Simulation summary

Calculations on orthorhombic Ba₂Sb₂Te₅ (space group Pbam) with DFT (r2SCAN) yield a cell volume V (36 atoms) of 1320 Å³ and a volume per atom of 36.68 Å³.
With DFT (r2SCAN), we obtain for Na2SO4 (space group Fddd) a cell volume V (112 atoms) of 1383 Å³.
With hybrid DFT (HSE06), we obtain for SrMg2P2O8 (space group P-3) a cell volume V of 186.6 Å³ and a number of atoms in the cell of 13.
With DFT (r2SCAN), we obtain for cubic Ca₄TeS₃ (space group Pm3̄m) a cell volume V of 205.2 Å³ and a number of formula units Z of 1.
With DFT (PBEsol), we obtain for Hf2NiCu3Al2 (space group P3m1) a cell volume V of 116.7 Å³, a number of atoms in the cell of 8 and a volume per atom of 14.59 Å³.
Calculations on BaPtH2 (space group P4/mmm) with DFT (r2SCAN) yield a cell volume V (4 atoms) of 61.28 Å³.
Calculations on CsCu3TiS4 (space group P21/m) with r2SCAN+rVV10 yield a cell volume V of 390.4 Å³ and a number of atoms in the cell of 18.
Calculations on orthorhombic Zn₆Ca₂SiGe (space group Amm2) with DFT (r2SCAN) yield a cell volume V of 365.1 Å³, a number of formula units Z of 2 and a volume per atom of 18.26 Å³.
With DFT (PBEsol), we obtain for trigonal ZnCdSe₂ (space group P3m1) a cell volume V of 100.6 Å³ and a number of formula units Z of 1.
With DFT (r2SCAN), we obtain for cubic AlMgIrTi (space group F4̄3m) a cell volume V of 239.9 Å³ and a number of atoms in the cell of 16.
With r2SCAN0, we obtain for L12 CrPt3 (space group Pm-3m) a cell volume V (4 atoms) of 59.36 Å³ and a volume per atom of 14.84 Å³.
With EAM (force field), we obtain for Co5Ti (space group Amm2) a cell volume V (12 atoms) of 145.1 Å³.
With MACE-MPA-0 (machine-learned potential), we obtain for trigonal ZnMgSSe (space group P3m1) a cell volume V of 94.17 Å³ and a number of formula units Z of 1.
With DFT (PBEsol), we obtain for orthorhombic AgCs₃F₄ (space group Immm) a cell volume V of 377.9 Å³, a number of formula units Z of 2 and a volume per atom of 23.62 Å³.
With r2SCAN+rVV10, we obtain for trigonal GaBiN₂ (space group P3m1) a cell volume V of 63.28 Å³ and a number of atoms in the cell of 4.
Calculations on norsethite MgBaC₂O₆ (space group R3̄c) with MACE-MPA-0 (machine-learned potential) yield a cell volume V (hexagonal axes, 60 atoms) of 769.9 Å³.